## V5NbC3N3 (P3m1)
MACE-MPA-0 (machine-learned potential) results
cell volume V (12 atoms): 111.0 Å³
volume per atom: 9.251 Å³